First-principles data

crystal, space group, theory, result
BaCa3Te4, Cmmm, r²SCAN+rVV10, volume of the unit cell 556.3 Å³; number of formula units Z 2
Fe2NiPt9, P4/mmm, r²SCAN, unit cell volume 174.5 Å³; number of formula units Z 1
SnZrO3, Pm-3m, r²SCAN, cell volume V (5 atoms) 71.26 Å³; volume per atom 14.25 Å³
SnSiO3, P2/c, SevenNet-l3i5 (machine-learned potential), volume of the unit cell (Z = 2) 140.0 Å³
K2PbHgCl6, R3, LAK, "unit cell volume (hexagonal axes, Z = 3) 934.4 Å³"
scandium sesquisulfide, P-3m1, optPBE-vdW, unit cell volume 110.7 Å³; number of formula units Z 1
Th2IrAs2, P63/mmc, r²SCAN, unit cell volume 237.6 Å³; number of formula units Z 2; volume per atom 23.76 Å³
melilite Sr2CoGe2O7, -, r²SCAN+U, unit cell volume 356.6 Å³; number of atoms in the cell 24; volume per atom 14.86 Å³
Co4Al3Fe, Im-3m, GGA-PBE, volume of the conventional unit cell (Z = 2) 186.1 Å³
PtPdGeSi, Pmn21, GGA-PBEsol, unit cell volume (8 atoms) 122.8 Å³
MnV5B8, C2, SevenNet-0 (machine-learned potential), cell volume (28 atoms) 234.9 Å³; volume per atom 8.389 Å³
Y2PdAl, P4/mmm, r²SCAN, cell volume V (Z = 1) 90.04 Å³